{"compound": "TiCoSi", "space_group": "Pnma, #62", "method": "MACE-MPA-0 (machine-learned potential)", "cell volume (Z = 4) [Å³]": 157.4, "volume per atom [Å³]": 13.12}
{"compound": "Sr3Au2Al7", "space_group": "R-3m, #166", "method": "PET-OMat-S (machine-learned potential)", "unit cell volume (hexagonal axes, Z = 3) [Å³]": 792.4, "volume per atom [Å³]": 22.01}
{"compound": "ZnO", "space_group": "F-43m", "method": "PET-OMAD-S+D3(BJ) (machine-learned potential)", "unit cell volume [Å³]": 92.69, "number of formula units Z": 4}
{"compound": "CoPtNi3Al3", "space_group": "P4mm, #99", "method": "MS-PBEl", "cell volume V [Å³]": 95.17, "number of formula units Z": 1}